Calculated properties

Ba4PbBr3 (I4/mmm, No. 139)
functional: r²SCAN+rVV10
states at Fermi level with spin-orbit coupling: 0.35 per eV per atom

Cs3Mo2O6F3 (P63/mmc)
functional: r2SCAN
rms displacement along one axis at 0 K (Cs): 0.048 Å
rms displacement along one axis at 0 K (Mo): 0.041 Å
rms displacement along one axis at 0 K (O): 0.070 Å
rms displacement along one axis at 0 K (F): 0.065 Å

BaLa4Se6 (Cmcm, No. 63)
functional: r²SCAN+rVV10
states at the Fermi level: 0.34 per eV per atom

Ba2TmInSe5 (Cmc21, No. 36)
functional: r²SCAN+rVV10
elastic constant (C11): 90.9 GPa
elastic constant (C12): 23.3 GPa
elastic constant (C13): 32.5 GPa
elastic constant (C22): 55.9 GPa
elastic constant (C23): 28.4 GPa
elastic constant (C33): 63.2 GPa